| Formula | Symmetry | Method | Result |
|---|---|---|---|
| AlIn$_2$Ga$_2$N$_5$ | R$\bar{3}$m, No. 166 | HSE06 | cell volume (hexagonal axes) 310.6 Å³; number of formula units Z 3 |
| Ni$_7$Ta | P$\bar{6}$m2, No. 187 | MACE-MPA-0 (machine-learned potential) | cell volume (Z = 1) 93.47 Å³ |
| MnW$_3$Nb$_4$ | P4/mmm, No. 123 | r²SCAN | cell volume 131.9 Å³; number of atoms in the cell 8 |
| InAl2N3 | Cmc21 | r²SCAN | cell volume 284.9 Å³; number of atoms in the cell 24; volume per atom 11.87 Å³ |
| marcasite FeTe2 | Pnnm | rev-vdW-DF2 | cell volume 126.5 Å³; number of formula units Z 2 |
| Pt2Mo-type Ni$_2$Mo | Immm, No. 71 | HSE06 | cell volume (Z = 2) 71.24 Å³ |
| rock salt zirconium(III) nitride | Fm$\bar{3}$m, No. 225 | r²SCAN | cell volume 96.45 Å³; number of atoms in the cell 8; volume per atom 12.06 Å³ |
| IrOsTa$_2$Si$_2$ | Pmn2$_1$, No. 31 | PBE | cell volume 179.8 Å³; number of atoms in the cell 12 |
| Y4BSe3 | Cmmm | r²SCAN | cell volume (16 atoms) 369.6 Å³; volume per atom 23.10 Å³ |
| Al$_4$NiMo | I4/mmm, No. 139 | EAM (force field) | cell volume 239.0 Å³; number of atoms in the cell 12 |
| C$_6$H$_8$O$_4$ | P$\bar{1}$, No. 2 | r2SCAN+D3(BJ) | cell volume 157.5 Å³; number of atoms in the cell 18; volume per atom 8.750 Å³ |
| GaAuBa$_2$O$_4$ | P4/mmm, No. 123 | SevenNet-0 (machine-learned potential) | cell volume 137.1 Å³; number of formula units Z 1 |
| In$_2$PAs | P$\bar{4}$m2, No. 115 | r²SCAN | cell volume 108.3 Å³; number of atoms in the cell 4 |
| CdBrCl | Pnma, No. 62 | r2SCAN+rVV10 | cell volume 316.4 Å³; number of atoms in the cell 12 |
| PbRe$_3$ | P4mm, No. 99 | MACE-MPA-0 (machine-learned potential) | cell volume 71.11 Å³; number of formula units Z 1 |
| HfNiF$_6$ | R$\bar{3}$, No. 148 | r2SCAN+U | cell volume (hexagonal axes) 339.6 Å³; number of atoms in the cell 24 |
| dimorphite (tetraarsenic trisulfide) | Pnma, No. 62 | LAK | cell volume 827.7 Å³; number of formula units Z 4 |
| Zn$_2$SSe | P3m1, No. 156 | PBEsol | cell volume 83.03 Å³; number of formula units Z 1; volume per atom 20.76 Å³ |
| NiAgY | Imma, No. 74 | LDA | cell volume (Z = 4) 202.6 Å³ |
| PbSiGe$_2$ | P3m1, No. 156 | PBEsol | cell volume 208.0 Å³; number of formula units Z 2 |
| NiZrGe | P$\bar{6}$2m, No. 189 | r2SCAN+rVV10 | cell volume (9 atoms) 139.0 Å³ |
| InCu$_4$Ti$_3$ | P4/mmm, No. 123 | r²SCAN | cell volume 117.6 Å³; number of formula units Z 1 |
| Au$_2$CuLa$_4$As$_8$ | P2, No. 3 | r²SCAN | cell volume 352.5 Å³; number of atoms in the cell 15; volume per atom 23.50 Å³ |
| SnAg$_2$Cl$_6$ | R$\bar{3}$, No. 148 | r2SCAN+rVV10 | cell volume (hexagonal axes, 27 atoms) 646.6 Å³; volume per atom 23.95 Å³ |
| Al$_2$Ga$_3$Sb$_5$ | I$\bar{4}$m2, No. 119 | PET-OMat-S (machine-learned potential) | cell volume 602.3 Å³; number of formula units Z 2 |
| Pt$_2$PdTeS$_5$ | Cm, No. 8 | HSE06+D3(BJ) | cell volume (18 atoms) 335.7 Å³; volume per atom 18.65 Å³ |
| rhombohedral barium metatitanate | R3m, No. 160 | LDA | cell volume (hexagonal axes) 184.2 Å³; number of atoms in the cell 15 |
| SrGeSeO6 | P312 | r²SCAN | cell volume 113.3 Å³; number of formula units Z 1; volume per atom 12.59 Å³ |
| TiPb$_3$O$_6$ | C2/m, No. 12 | r2SCAN+rVV10 | cell volume (Z = 2) 267.6 Å³ |
| CrScI$_6$ | R3, No. 146 | r2SCAN+rVV10 | cell volume (hexagonal axes, Z = 3) 865.9 Å³ |
| Ni$_3$Pt$_2$Ir$_2$ | C2/m, No. 12 | r²SCAN | cell volume (14 atoms) 185.4 Å³ |
| AgRbS | P$\bar{6}$m2, No. 187 | PBEsol | cell volume (3 atoms) 78.61 Å³ |